- Co<sub>3</sub>Ni (space group P2/m): PBEsol (remark: another spin order may be lower) total spin moment 5.47 μB/formula unit
- CsRbCo<sub>2</sub>F<sub>8</sub> (space group P4/nmm): r2SCAN total spin moment 0.00 μB/formula unit
- Y3Co4Ge4 (space group I-43m): r2SCAN total spin moment 0.00 μB/formula unit
- SnF<sub>3</sub> (space group R-3): r2SCAN+rVV10 total spin moment 0.00 μB/formula unit
- Y2Co2O3S3 (space group P-4m2): PW91 (remark: another spin order may be lower) total spin moment 1.27 μB/formula unit
- Li<sub>2</sub>GeTeO<sub>6</sub> (space group R3): HSE06 total spin moment 0.00 μB/formula unit
- FeCuZn<sub>6</sub> (space group P4/mmm): LDA (VWN) (remark: not the ground state) total spin moment 1.78 μB/formula unit
- TmMn6Ge6 (space group P6/mmm): r2SCAN (remark: 4f moments left out) total spin moment 0.00 μB/formula unit
- FeP2O4F4 (space group C2): r2SCAN+U total spin moment 0.00 μB/formula unit
- CeCo3B2 (space group P6/mmm): vdW-DF2 total spin moment 0.19 μB/formula unit
- PdSnF<sub>8</sub> (space group C2/c): r2SCAN total spin moment 0.00 μB/formula unit
- Ba3PbS (space group Pnma): PBE total spin moment 0.00 μB/formula unit
- P<sub>2</sub>S<sub>6</sub>Br<sub>2</sub> (space group C2): r2SCAN+D4 total spin moment 0.00 μB/formula unit
- YGaTeO<sub>6</sub> (space group P2<sub>1</sub>): r2SCAN total spin moment 0.00 μB/formula unit
- KOH·H<sub>2</sub>O (space group P2<sub>1</sub>): HSE06+D3 total spin moment 0.00 μB/formula unit
- Mg<sub>2</sub>MnI<sub>4</sub>Br<sub>2</sub> (space group C2/m): DD-RSH-CAM (remark: another spin order may be lower) total spin moment 5.00 μB/formula unit